HgGe2S2 [R-3m]; PBEsol; unit cell volume (hexagonal axes): 343.6 Å³; number of formula units Z: 3; volume per atom: 22.91 Å³
WS3 (tungsten(VI) sulfide) [P-42_1m]; LDA (remark: doubtful: it relaxed to a cell whose proportions differ from the given one's by over 8%); volume of the conventional unit cell: 448.5 Å³; number of formula units Z: 4
PdS (palladium monosulfide) [P4_2/mmc]; PBEsol; unit cell volume (Z = 2): 73.86 Å³
CdZn4S5 [R3m]; r2SCAN; unit cell volume (hexagonal axes, 30 atoms): 619.5 Å³